Within r²SCAN, Ag1 La3 Zn8 (space group R3m, no. 160) is found to have a lightness (L*) of 85, a CIELAB a* of 2, a CIELAB b* of 0.00 and a C* (CIELAB color) of 2.
Mg1 Np3 O12 Rb2 (space group R-3m, no. 166) was studied in r2SCAN shifted to the HSE06 gap, where its refractive index n (λ → ∞) equals 1.96, its clamped-ion dielectric permittivity ε(∞) equals 3.86, its index of refraction at 589 nm equals 2.03, its Δn (long-wavelength limit) equals 0.077, its refractive-index anisotropy at 589 nm equals 0.117 and its Vd equals 18.